Computed values

Crystal, Space group, Functional, Remark, Total magnetic moment [μB per formula unit]
Hf3VC2Si2, P3m1, LDA, -, 0.12
Ti3GaB2, P2/m, PBE, -, 0.00
Nd5InTe4, I4/m, r2SCAN+rVV10, 4f moments left out, 0.00
Y10Pt5Bi, Aea2, r2SCAN, -, 0.72
BaSrO2, R-3m, r2SCANh, -, 0.00
CrMoFe2As4, Pm, HISS, another spin order may be lower, 8.07
CsVF4, P-62m, LDA, another spin order may be lower, 2.00
Ni7B, P4/mbm, r2SCAN, the magnetic order is undecided, 3.57
Ba2MgPuS5, Cmc2_1, r2SCAN+rVV10, -, 4.00
Gd2RuC2Br, Amm2, r2SCAN+rVV10, -, 14.80
Cs2SbBr5, Pnma, r2SCAN+rVV10, -, 0.00
Fe4PtPd3, P4/mmm, PBEsol, -, 12.96
Mg3Y4Fe2, P2/m, HSE06, doubtful: it relaxed to a cell whose proportions differ from the given one's by over 8%, 3.61
CBi, Fmmm, r2SCAN+rVV10, -, 0.00
In5BiSe, P-1, r2SCAN, -, 0.00
CrVO3, R-3, r2SCAN+U+rVV10, -, 0.00
CuBe2BS4, Pmn2_1, r2SCAN+rVV10, -, 0.00
PdTe4, Pmna, r2SCAN, -, 0.00
CuScS2, P3m1, r2SCANh, -, 0.00
Ni4TiSiO8, F-43m, PBEsol+U, another spin order may be lower, 8.00
Zn29GeTe24S6, C2, HSEsol, -, 0.00
La3TiBi5, P6_3/mcm, r2SCAN, -, 0.00
MgIn2GeN4, I-42m, r2SCAN, -, 0.00
RbNaFeO2, C2/c, r2SCAN, -, 0.00
GdYPI2, P3m1, r2SCAN+rVV10, -, 0.00
perovskite potassium copper fluoride, I4/mcm, LAK, in its own antiferromagnetic order, 0.00
MgB2O3F2, P2_1, r2SCAN, -, 0.00
DyInSe2, R-3m, AM05+U, "doubtful: the run may have ended in a false, metastable or unconverged electronic or spin state; another spin order may be lower", 4.71
Sc2Rh5AlB2, P4/mbm, r2SCAN, -, 0.00
MgBe(BH4)4, P-4, r2SCAN, -, 0.00
AuCoSnF7, Cmcm, PBE+U, -, 0.00
Hf4CoNi3, Pmm2, r2SCAN, -, 0.00